Simulation summary

Y8Sn5Bi (#82) / r²SCAN / first-neighbor distance r(Y–Sn): 3.07 Å / first-neighbor distance r(Y–Bi): 3.14 Å
Sr2ZnN2 (#139) / r²SCAN / average on-site force constant of Sr: 101 N/m / average on-site force constant of Zn: 230 N/m / average on-site force constant of N: 156 N/m